First-principles data

Q: What does full matrix elements in PBEsol, on HSE06's bands give for LiPN2 (space group I-42d)?
A: The electron mobility from full matrix elements is 300 cm²/(V s).